Calculated properties

ScZrNi4Al2 in P-6m2, no. 187
functional: DFT-r2SCAN
calculated band gap: 0.00 eV

Fe3Rh4Si in I4/mmm
functional: DFT-r2SCAN
energy of formation: -0.41 eV per atom